Computed values

With r²SCAN+rVV10, we obtain for BaAu2O4 (Cmmm, No. 65) a net moment per formula unit of 0.00 μB.